- CaBe$_2$N$_2$ (I4/mcm, No. 140): r2SCAN volumetric mass density 2.73 g/cm3, E$_{hull}$ (compound itself excluded from the hull) -92 meV per atom, cohesive energy 5.13 eV per atom
- full-Heusler HfPd$_2$Ga: PBEsol softest optical mode frequency at q = 0 (negative if unstable) 87.08 cm⁻¹